Simulation summary

## orthorhombic Sr₃Te₂Se [Immm]
r²SCAN+rVV10 results
E_f: -2.14 eV/atom

## tetragonal Ag₂ZnSiTe₄ [I-42m], mobile holes (h⁺)
HSE06 + SOC results
maximum power factor divided by relaxation time at 300 K with a Seebeck coefficient magnitude of at least 100 μV/K: 3.8 ×10¹⁰ W/(m K² s)
maximum power factor divided by relaxation time at 600 K with a Seebeck coefficient magnitude of at least 100 μV/K: 25 ×10¹⁰ W/(m K² s)